DFT results

Crystal & Symmetry & Theory & Remark & Result \\
\hline
orthorhombic CoMg3Ca4S8 & Fmm2 & DFT-PBEsol & another spin order may be lower & magnetic moment 1.00 μB/formula unit \\
orthorhombic HfIn2O5 & Pnma & DFT-r2SCAN & - & magnetic moment 0.00 μB per formula unit \\
tetragonal Ni6FeMn & P4/mmm & DFT-PBE & - & total magnetic moment 9.96 μB/formula unit \\
L10 FePt & P4/mmm & r²SCAN-L & - & net moment 3.37 μB/formula unit \\
trigonal In2CuPd3 & P-3m1 & DFT-PBEsol & - & magnetic moment per formula unit 0.00 μB \\
hexagonal Au3Mn2Si & P63/mmc & DFT-r2SCAN & - & magnetic moment 0.00 μB/formula unit \\
CrNi2Rh3 & Cmmm & DFT-r2SCAN & - & net magnetic moment 0.57 μB per formula unit \\
orthorhombic WVO4 & Pmn21 & HISS & doubtful: it relaxed to a cell whose proportions differ from the given one's by over 8%; another spin order may be lower & total spin moment 3.0 μB/formula unit \\
rhombohedral Au2PtPd2 & R-3m & DFT-r2SCAN & - & total magnetic moment per formula unit 0.00 μB \\
La2MnAlO6 & R-3 & DFT (LDA) & another spin order may be lower & net magnetic moment 4.0 μB/formula unit \\
monoclinic SnCu2O4 & C2/m & DFT-r2SCAN & another spin order may be lower & net moment 2.00 μB/formula unit \\
trigonal VSiF6 & P-31c & r²SCAN+U & - & total magnetic moment 0.00 μB per formula unit \\
triclinic V8BaO16 & P-1 & r²SCAN+U & the magnetic order is undecided & magnetic moment 10.0 μB/formula unit \\
hexagonal Fe9Mn3Zr2As7 & P-6 & DFT-PBE & another spin order may be lower & net magnetic moment 17.30 μB per formula unit \\
rhombohedral InNi2La4B6 & R-3m & DFT-r2SCAN & - & magnetic moment per formula unit 0.00 μB \\
tetragonal Al3Co6MoHf2 & P4/mmm & DFT-r2SCAN & another spin order may be lower & net magnetic moment 5.48 μB per formula unit \\
cubic Pt7Co & Fm-3m & DFT-r2SCAN & - & total spin moment per formula unit 4.71 μB \\
RaMg2Bi2 & P-3m1 & r²SCAN+rVV10 & - & total spin moment 0.00 μB per formula unit \\
triclinic MgCuOF2 & P1 & DFT-r2SCAN & - & magnetic moment 0.00 μB/formula unit \\
V2C18SbTe3 & P-3m1 & DFT-r2SCAN & the magnetic order is undecided & total magnetization 2.22 μB per formula unit \\
tetragonal Cu2BaGeS4 & I-42m & DFT-r2SCAN & - & net moment per formula unit 0.00 μB \\
orthorhombic HfY2N3 & Immm & DFT-r2SCAN & - & total magnetic moment per formula unit 0.00 μB \\
Sr3FeGe5O14 & C2 & DFT-r2SCAN & another spin order may be lower & net moment 4.05 μB/formula unit \\
orthorhombic HfNi2O5 & Cmcm & r²SCAN+U & - & total spin moment per formula unit 2.0 μB \\
monoclinic HgCu2SiTe2Se2 & C2 & HSE06+D3 & - & net magnetic moment 0.00 μB per formula unit \\
Ti4C3N & R-3m & DFT-r2SCAN & - & magnetic moment 0.00 μB/formula unit \\
trigonal CdMgNa2P2 & P3m1 & DFT-r2SCAN & - & magnetic moment 0.00 μB/formula unit \\
orthorhombic Cu3Ba4O7 & Cmmm & r²SCAN+U & - & total magnetization 0.17 μB per formula unit \\
MnGa & P213 & AM05 & another spin order may be lower & total magnetic moment per formula unit 2.06 μB \\
SrSiO3 & Pm-3m & DFT-r2SCAN & - & magnetic moment 0.00 μB/formula unit \\
monoclinic PtPHS & Pc & DFT-r2SCAN & - & total spin moment per formula unit 0.00 μB \\
tetragonal SrGeP2 & P41212 & r²SCANh & - & total magnetic moment 0.00 μB per formula unit \\